Simulation summary

triclinic SrY2Si3O10 in No. 2, Si-site vacancy (V_Si), site multiplicity 2, Wyckoff letter i, coordinates 0.17, 0.23, 0.04; HSE; Ec − ε(3+/2+) 6.60 eV; ε(2+/+) − Ev 0.81 eV; Ec − ε(2+/+) 6.01 eV; ε(+/0) − Ev 1.74 eV; Ec − ε(+/0) 5.07 eV